Simulation summary

[GGA-PBE] WNb [Pm-3m] (remark: doubtful): ⟨vF⟩ = 7.939 10⁵ m/s
[r²SCAN] B2 WMo [Pm-3m] (remark: doubtful): ⟨vF⟩ = 6.005 10⁵ m/s
[GGA-PBEsol] hexagonal hafnium vanadium nitride HfVN2 [#187] (remark: doubtful): ⟨vF⟩ = 3.342 10⁵ m/s
[r²SCAN] L12 ScAl3 (remark: doubtful): ⟨vF⟩ = 8.343 10⁵ m/s